Simulation summary

Cu3CTe in Pmmm, #47 by optB88-vdW -> volume of the conventional unit cell 78.41 Å³, number of formula units Z 1
Ga2Te3 in Cc by vdW-DF-cx -> volume of the conventional unit cell (Z = 4) 618.4 Å³